Calculated properties

[PBE] titanium niobium phosphide (TiNbP2) (Imm2, No. 44): unit cell volume = 126.3 Å³, number of atoms in the cell = 8, volume per atom = 15.79 Å³
[r2SCAN+U] Sr5La3Mn4W4O24 (P1, No. 1): unit cell volume (40 atoms) = 523.6 Å³
[rigid-ion Morse (force field)] reidite (ZrSiO4) (I4_1/a, No. 88): unit cell volume (Z = 4) = 238.5 Å³
[r2SCAN] VRhGa2 (Imma): cell volume (16 atoms) = 224.0 Å³, volume per atom = 14.00 Å³
[r2SCAN+rVV10] ordered K0.5Na0.5BH4 (P-4m2, No. 115): unit cell volume = 140.2 Å³, number of atoms in the cell = 12
[PBEsol] B2 TiZn (Pm-3m): conventional cell volume (Z = 1) = 29.77 Å³
[r2SCAN+U] copper cobalt iron fluoride (CuCoFeF6) (P4_2nm, No. 102): unit cell volume = 209.7 Å³, number of formula units Z = 2
[PBEsol] intermetallic FeCo2Pd2 (Cm, No. 8): unit-cell volume = 125.4 Å³, number of formula units Z = 2
[HSE06] gallium aluminum antimonide (GaAl4Sb5) (I-4m2, No. 119): conventional cell volume = 585.8 Å³, number of formula units Z = 2
[r2SCAN] Sr2IrSiSe6 (P2_1, No. 4): unit cell volume (80 atoms) = 2190 Å³
[MACE-MPA-0 (machine-learned potential)] magnesium mercury oxide (Mg3Hg5O8) (Pm, No. 6): volume of the unit cell = 253.0 Å³, number of formula units Z = 1
[BEEF-vdW] RbBO2 (R-3c, No. 167): volume of the conventional unit cell (hexagonal axes) = 1249 Å³, number of atoms in the cell = 72
[MACE-MPA-0 (machine-learned potential)] AgIn2BiS2 (I-4m2): unit cell volume (Z = 2) = 355.4 Å³, volume per atom = 29.61 Å³
[r2SCAN] intermetallic ThIr (Pnma, No. 62): volume of the unit cell = 188.2 Å³, number of formula units Z = 4
[PBEsol] copper silver fluoride (Cu2AgF4) (Cmmm, No. 65) (remark: doubtful: it relaxed to a cell whose proportions differ from the given one's by over 8%): unit cell volume = 175.5 Å³, number of formula units Z = 2
[PET-OMat-S (machine-learned potential)] intermetallic NbMo2 (P4/mmm, No. 123): volume of the conventional unit cell (Z = 2) = 99.27 Å³
[PBEsol] ordered Mg0.5Cd0.5S0.5Te0.5 (R3m, No. 160): unit cell volume (hexagonal axes, 12 atoms) = 339.1 Å³
[LDA] strontium hafnium titanium oxide (Sr3HfTi2O9) (P-3m1, No. 164): cell volume V = 181.8 Å³, number of atoms in the cell = 15
[r2SCAN] calcium iron oxide (Ca2Fe3O8) (P-1, No. 2): unit cell volume = 150.3 Å³, number of formula units Z = 1
[r2SCAN+rVV10] nickel hafnium selenide (Ni2HfSe3) (P2_1/m, No. 11): unit cell volume = 243.8 Å³, number of formula units Z = 2, volume per atom = 20.32 Å³
[r2SCAN] intermetallic NiAu5Ga4 (C2/m, No. 12): unit cell volume = 348.6 Å³, number of formula units Z = 2
[PBEsol] ScSe (P-6m2): unit-cell volume (Z = 1) = 39.75 Å³, volume per atom = 19.88 Å³
[PBEsol] Y2S2Se (Immm, No. 71): volume of the conventional unit cell = 266.9 Å³, number of atoms in the cell = 10
[r2SCAN] intermetallic RhPtCuAl (F-43m, No. 216): volume of the unit cell (Z = 4) = 212.6 Å³
[PBE] CoNiGeSi (P2_1, No. 4): unit cell volume (8 atoms) = 95.56 Å³, volume per atom = 11.95 Å³
[MACE-MPA-0 (machine-learned potential)] gold lithium oxide (AuLi7O4) (R-3m, No. 166): cell volume V (hexagonal axes, 36 atoms) = 478.8 Å³
[SevenNet-l3i5 (machine-learned potential)] NiWSe4 (P2/c): unit cell volume = 230.8 Å³, number of formula units Z = 2
[HISS] intermetallic Ta2W2Cu (I4/mmm, No. 139): volume of the conventional unit cell = 159.3 Å³, number of atoms in the cell = 10
[PBEsol] NbNi2 (Cmcm): unit-cell volume = 153.4 Å³, number of atoms in the cell = 12
[r2SCAN] CoRh2Se3S (R-3m, No. 166): cell volume V (hexagonal axes) = 746.1 Å³, number of formula units Z = 6, volume per atom = 17.76 Å³
[MACE-MPA-0 (machine-learned potential)] intermetallic CrPt2Sn (Fm-3m, No. 225) (remark: not the ground state): cell volume (16 atoms) = 274.6 Å³, volume per atom = 17.16 Å³
[r2SCAN] intermetallic AlMo2Mn (F-43m, No. 216) (remark: not the ground state; doubtful): unit cell volume = 240.5 Å³, number of atoms in the cell = 16